First-principles data

| Formula | Space group | Functional | Absorption of a small sphere in water (400 to 700 nm) [μm²/μm³] | Absorption of a small sphere in water (700 to 1350 nm) [μm²/μm³] |
|---|---|---|---|---|
| La2Ni2Zn | C2/c | DFT-r2SCAN | 14 | 4.5 |